DFT-HSE06 gives Li₂SrGeO₄ (space group Pmn2₁, No. 31) a conventional cell volume (Z = 2) of 195.0 Å³.